{"formula": "B1 LaSb", "measured": "formation enthalpy = -70.8 kcal/mol, or -1.54 eV/atom (NaCl type)", "xc": "r2SCAN+rVV10", "formation energy [eV/atom]": -1.52}
{"formula": "PbSnS2", "sg": "Pmc21", "xc": "rev-vdW-DF2", "formation energy [eV/atom]": -0.55}
{"formula": "W₄CuGa₂", "sg": "I4/mmm", "xc": "r2SCAN", "formation energy [eV/atom]": 0.09}
{"formula": "DyAl₂Si₂", "sg": "P3̄m1", "xc": "r2SCAN", "formation energy [eV/atom]": -0.42}
{"formula": "Co2Ni3Zn5", "sg": "Cmmm", "xc": "r2SCAN", "formation energy [eV/atom]": -0.14}
{"formula": "ordered BiSBr₀.₂₅Cl₀.₇₅", "sg": "Pm", "xc": "PET-MAD-S 1.6+D3(BJ) (machine-learned potential)", "formation energy [eV/atom]": -0.86}
{"formula": "NaGaH₄", "sg": "P31c", "xc": "r2SCAN+rVV10", "formation energy [eV/atom]": -0.11}
{"formula": "K₂Li₄Te₃", "sg": "I4/mmm", "xc": "r2SCAN", "formation energy [eV/atom]": -1.24}
{"formula": "SrCdSn", "sg": "Pnma", "xc": "r2SCAN", "formation energy [eV/atom]": -0.62}
{"formula": "vacancy-ordered double perovskite Rb₂HfBr₆", "sg": "Fm3̄m", "xc": "r2SCAN+rVV10", "formation energy [eV/atom]": -1.86}
{"formula": "In2HfCl6", "sg": "P-3m1", "xc": "r2SCAN+rVV10", "formation energy [eV/atom]": -1.70}
{"formula": "RbBi₃O₄Cl₂", "sg": "P4/mmm", "xc": "r2SCAN+rVV10", "formation energy [eV/atom]": -1.59}
{"formula": "TlSb", "sg": "P2₁/c", "xc": "r2SCAN+rVV10", "formation energy [eV/atom]": 0.03}
{"formula": "Pb₂TiSnO₆", "sg": "Amm2", "xc": "PBEsol", "formation energy [eV/atom]": -1.95}
{"formula": "GdOI", "sg": "Pmmn", "xc": "r2SCAN+rVV10", "formation energy [eV/atom]": -2.86}
{"formula": "SrGaBO₄", "sg": "I4̄", "xc": "r2SCAN", "formation energy [eV/atom]": -2.55}